At the DFT-r2SCAN level, the (110) face of Zr3Zn [Pm-3n] (outermost layer a half-occupied layer of Zn, subsurface Zr) shows a half the trace of the surface stress tensor (tensile positive) of 1.4 N/m. According to DFT-r2SCAN, the (31-1) face of Ca6Al2O [C2/m] (outermost layer Ca, subsurface Ca and Ca) has a half the trace of the surface stress tensor (tensile positive) of 0.9 N/m. At the DFT-r2SCAN level, the (10-10) face of CrAs [P63/mmc] (outermost layer As, subsurface 2 Cr) shows a half the trace of the surface stress tensor (tensile positive) of 0.3 N/m. At the DFT-r2SCAN level, the (100) surface of YbPdAl [Pnma] (ending in Yb over Al) shows a half the trace of the surface stress tensor (tensile positive) of 1.4 N/m. According to r2SCAN+rVV10, the (110) surface of K2PtBr4 [P4/mmm] (ending in half a plane of K over Br) has a half the trace of the surface stress tensor (tensile positive) of -0.1 N/m. According to DFT-r2SCAN, the (112) surface of U4Al7Si5 [I4/mmm] (ending in U4Al7Si5 over U4Al7Si5) has a half the trace of the surface stress tensor (tensile positive) of -0.5 N/m. According to DFT-r2SCAN, the (101) face of RuSn2 [I4/mcm] (outermost layer Sn, subsurface Ru) has a half the trace of the surface stress tensor (tensile positive) of 1.6 N/m. According to DFT-r2SCAN, the (010) face of ZrTa2C3 [Immm] (outermost layer ZrTa2C3, subsurface ZrTa2C3) has a half the trace of the surface stress tensor (tensile positive) of 3.5 N/m. At the DFT-r2SCAN level, the (0001) face of NaNdS2 [R-3m] (outermost layer a half-occupied layer of Na, subsurface S) (remark: 4f levels left out) shows a half the trace of the surface stress tensor (tensile positive) of -0.6 N/m. According to DFT-r2SCAN, the (001) face of Cu2ZrF8 [I222] (outermost layer 2 F, subsurface Cu and 2 F) has a half the trace of the surface stress tensor (tensile positive) of 0.0 N/m. At the DFT-r2SCAN level, the (110) face of ordered W0.25Mo0.75 [Cmcm] (outermost layer 2 Mo, subsurface WMo) shows a half the trace of the surface stress tensor (tensile positive) of 2.6 N/m. According to DFT-r2SCAN, the (10-11) face of shandite (Ni3Pb2S2) (outermost layer a half-occupied layer of NiPb, subsurface S) has a half the trace of the surface stress tensor (tensile positive) of 0.0 N/m. At the DFT-r2SCAN level, the (110) face of face-centered cubic Co (outermost layer Co, subsurface Co) shows a half the trace of the surface stress tensor (tensile positive) of 1.5 N/m. At the r2SCAN+rVV10 level, the (010) face of Ba2SnTe2Se2 [P21/m] (outermost layer Se, subsurface Ba2SnTe2) shows a half the trace of the surface stress tensor (tensile positive) of 0.0 N/m. At the DFT-r2SCAN level, the (010) face of CuRuF6 [P-1] (outermost layer F, subsurface 2 F) shows a half the trace of the surface stress tensor (tensile positive) of 0.3 N/m. According to DFT-r2SCAN, the (10-14) surface of LaNiP [P63/mmc] (ending in NiP over 2 La) has a half the trace of the surface stress tensor (tensile positive) of 0.8 N/m. According to r2SCAN+rVV10, the (10-1) face of Bi3SbS6 [P21/m] (outermost layer S, subsurface Bi) has a half the trace of the surface stress tensor (tensile positive) of 0.0 N/m. At the DFT-r2SCAN level, the (10-1) surface of Cs2PaF7 [C2/c] (ending in F over Cs) shows a half the trace of the surface stress tensor (tensile positive) of 0.2 N/m. At the DFT-r2SCAN level, the (001) face of Ni2SnP [Pnma] (outermost layer Ni (out of 4 Ni), subsurface SnP, 3 Ni (out of 4 Ni) and SnP) shows a half the trace of the surface stress tensor (tensile positive) of 2.5 N/m. According to r2SCAN+rVV10, the (10-1) face of PSe [P21/c] (outermost layer Se, subsurface P) has a half the trace of the surface stress tensor (tensile positive) of 0.1 N/m. According to DFT-r2SCAN, the (11-20) face of delafossite AgAlO2 [R-3m] (outermost layer AgAlO2, subsurface AgAlO2) has a half the trace of the surface stress tensor (tensile positive) of 1.1 N/m. At the DFT-r2SCAN level, the (001) face of TbRuB2 [Pnma] (outermost layer Ru, subsurface Tb) shows a half the trace of the surface stress tensor (tensile positive) of 1.7 N/m. At the r2SCAN+rVV10 level, the (001) face of BaCaGeS4 [P21/m] (outermost layer Ba, subsurface S) shows a half the trace of the surface stress tensor (tensile positive) of 0.2 N/m. According to DFT-r2SCAN, the (10-11) face of Ag3O [P-31m] (outermost layer Ag, subsurface O) has a half the trace of the surface stress tensor (tensile positive) of 1.3 N/m.